{"compound": "β-tin Si", "space_group": "I41/amd", "method": "vdW-DF-cx", "unit cell volume [Å³]": 62.11, "number of atoms in the cell": 4}
{"compound": "monoclinic strontium iron niobate (Sr2FeNbO6)", "space_group": "P21/c", "method": "HSE06 hybrid DFT", "remark": "not the ground state", "unit cell volume [Å³]": 248.6, "number of formula units Z": 2}
{"compound": "triclinic Cd8Zn23InNTe31", "space_group": "P1", "method": "HSEsol", "unit cell volume [Å³]": 1842, "number of formula units Z": 1, "volume per atom [Å³]": 28.78}
{"compound": "tetragonal Li2RaSnSe4", "space_group": "I-42m", "method": "r2SCAN meta-GGA", "unit cell volume [Å³]": 454.1, "number of atoms in the cell": 16}
{"compound": "triclinic BeInAlSeS3", "space_group": "P1", "method": "mBEEF", "unit cell volume [Å³]": 154.4, "number of atoms in the cell": 7}
{"compound": "rhombohedral Cs3AuTe2", "space_group": "R-3c", "method": "r2SCAN meta-GGA", "unit cell volume (hexagonal axes) [Å³]": 1897, "number of atoms in the cell": 36}
{"compound": "rhombohedral H4SnNBr3", "space_group": "R3", "method": "DFT (PBEsol)", "unit cell volume (hexagonal axes, Z = 3) [Å³]": 572.6}
{"compound": "Ga4GeSb2Te", "space_group": "I-42m", "method": "r2SCAN meta-GGA", "unit cell volume (16 atoms) [Å³]": 443.0, "volume per atom [Å³]": 27.69}
{"compound": "alpha-Sn", "space_group": "Fd-3m", "method": "PET-OMAD-S (machine-learned potential)", "unit cell volume [Å³]": 278.3, "number of atoms in the cell": 8}
{"compound": "orthorhombic LaTiSbS6", "space_group": "Pmc21", "method": "r2SCAN+rVV10", "unit cell volume [Å³]": 401.9, "number of formula units Z": 2, "volume per atom [Å³]": 22.33}
{"compound": "monoclinic NiCr3O6", "space_group": "P21", "method": "r2SCAN+U", "unit cell volume [Å³]": 404.0, "number of atoms in the cell": 40}
{"compound": "cubic Fr3CoH6", "space_group": "Fm-3m", "method": "r2SCAN meta-GGA", "unit cell volume (Z = 4) [Å³]": 758.8}
{"compound": "monoclinic Ba2Sr2SiGeS8", "space_group": "Pm", "method": "r2SCAN meta-GGA", "unit cell volume [Å³]": 370.0, "number of formula units Z": 1, "volume per atom [Å³]": 26.43}
{"compound": "WC-type ZrSe", "method": "DFT-LDA", "unit cell volume [Å³]": 38.24, "number of formula units Z": 1}
{"compound": "tetragonal CeCoNiP2", "space_group": "P4/nmm", "method": "SevenNet-l3i5 (machine-learned potential)", "unit cell volume [Å³]": 145.8, "number of formula units Z": 2}
{"compound": "tetragonal Tl2AlF5", "space_group": "P4/mmm", "method": "r2SCAN meta-GGA", "unit cell volume (Z = 1) [Å³]": 124.4}